Calculated properties

Compound & Symmetry & Method & Result \\
\hline
Ag3Zn2 intermetallic & C2/c & r2SCAN meta-GGA & states at the Fermi level per eV per atom of its element (Ag 4d) 0.037; states at the Fermi level per eV per atom of its element (Zn 3d) 0.005 \\
Ba2ScP2 & Ibam & r²SCAN+rVV10 & states at the Fermi level per eV per atom of its element (Ba 5d) 0.83; states at the Fermi level per eV per atom of its element (Sc 3d) 1.42; states at the Fermi level per eV per atom of its element (P 3p) 0.078 \\